[r²SCAN] 2H-MoSe2, carriers: electrons, per-atom: 0.05: r2SCAN-calculated critical temperature for superconductivity at an electron doping level of 0.05 per atom = 8.0 K, r2SCAN superconducting transition temperature from anisotropic theory with 0.05 added electrons per atom = 8.1 K, EPC constant λ at an n-type doping level of 0.05 electrons/atom (r2SCAN) = 0.83, logarithmic moment ω_log of the r2SCAN Eliashberg spectral function at a doping level of 0.05 e⁻/atom = 14.1 meV